TiFeCoGe (F-43m) | r2SCAN | net magnetic moment per formula unit 0.00 μB
KHo2CuSe4 (Cmcm, orthorhombic) | r2SCAN (remark: 4f moments left out) | net magnetic moment per formula unit 0.00 μB
W3Si4N9 (P3m1, trigonal) | PBE | net magnetic moment per formula unit 0.00 μB
B20 RuGe (P213) | r2SCAN | net magnetic moment per formula unit 0.00 μB
NaTbO2 (C2/m, monoclinic) | r2SCAN (remark: 4f moments left out) | net magnetic moment per formula unit 0.00 μB
La4Ru3 (C2/m, monoclinic) | r2SCAN | net magnetic moment per formula unit 0.00 μB
LiSiB (P63mc) | r²SCAN+rVV10 | net magnetic moment per formula unit 0.00 μB
Fe2Co4IrPt8Al (P4/mmm, tetragonal) | r2SCAN (remark: the magnetic order is undecided) | net magnetic moment per formula unit 0.00 μB